First-principles data

Tl2ZrS3 (P21/m, No. 11) by r2SCAN+rVV10 -> volume of the conventional unit cell (Z = 2) 303.4 Å³
Rb3Pb2CoF9 (P-3m1) by r2SCAN+U -> volume of the conventional unit cell (15 atoms) 283.2 Å³
MgAgZn4Al6 (C2/m, No. 12) by DFT-r2SCAN -> unit cell volume (Z = 2) 385.6 Å³
Co4Ni3Pt3 (Cmmm, No. 65) by PET-OMat-S (machine-learned potential) -> volume of the conventional unit cell (Z = 2) 248.0 Å³
Ni2AuCu8 (C2/m, No. 12) by MACE-MPA-0 (machine-learned potential) -> unit cell volume 272.1 Å³, number of atoms in the cell 22
LaErIr2 (P4/mmm, No. 123) by DFT-PBEsol -> cell volume (4 atoms) 81.36 Å³, volume per atom 20.34 Å³
KCrSe2 (R-3m) by PET-OMat-S (machine-learned potential) -> conventional cell volume (hexagonal axes) 287.6 Å³, number of formula units Z 3
RbNbCl6 (R-3m, No. 166) by DFT-HSE06 -> unit-cell volume (hexagonal axes, 24 atoms) 759.2 Å³, volume per atom 31.63 Å³
hexagonal MnNiGa (P63/mmc, No. 194) by DFT-r2SCAN -> unit cell volume 77.82 Å³, number of formula units Z 2
YbB4 (P4/mbm, No. 127) by DFT-r2SCAN -> unit-cell volume (Z = 4) 201.0 Å³, volume per atom 10.05 Å³
LaGa4Ge2 (C2) by DFT-r2SCAN -> unit cell volume (14 atoms) 295.7 Å³
EuSe2 (I4/mcm, No. 140) by r2SCAN0 -> conventional cell volume (Z = 4) 323.6 Å³, volume per atom 26.97 Å³
Fr2AsIBr4 (I4mm, No. 107) by DFT-PBEsol -> unit cell volume 661.1 Å³, number of atoms in the cell 16
Hf2V3Ni (R-3m, No. 166) by DFT-PBEsol -> cell volume V (hexagonal axes) 272.7 Å³, number of formula units Z 3
AgGe2P3 (Imm2, No. 44) by HSE06+D3 -> volume of the unit cell (Z = 2) 240.8 Å³, volume per atom 20.07 Å³
La3Ni2Ga4 (C2/m, No. 12) by DFT-r2SCAN -> volume of the unit cell 388.8 Å³, number of atoms in the cell 18